Calculated properties

| Compound | Symmetry | Method | ω_max [cm-1] | Highest zone-center longitudinal optical phonon frequency [cm-1] | DOS-weighted average phonon frequency ωav [cm-1] | ΘD from the first moment of the phonon DOS [K] | Largest phonon band gap [cm-1] | Zero-point energy [meV per atom] |
|---|---|---|---|---|---|---|---|---|
| Sn₃GeS₄ | Pm, #6 | r²SCAN+rVV10 | 313 | 313 | 156 | 299 | 36 | 29.0 |